- PbCdI4 (C2/m): r2SCAN+rVV10 volume of the unit cell 472.2 Å³, number of atoms in the cell 12, volume per atom 39.35 Å³